DFT results

DFT-r2SCAN predicts that the Mössbauer hyperfine parameters of 197Au in cubic AgAuTe (F-43m, #216) has a quadrupole splitting (Au) of 0.00 mm/s.